First-principles data

barium vanadium oxide BaV4O8 in #12 | r2SCAN+U | magnetic moment: 0.46 μB/atom